r²SCAN run on CuAu4ZnAl2 (space group R-3m) finished: absorption cross section per unit volume of a small sphere in water from 400 to 700 nm = 14 μm²/μm³, absorption cross section per unit volume of a small sphere in water from 700 to 1350 nm = 3.5 μm²/μm³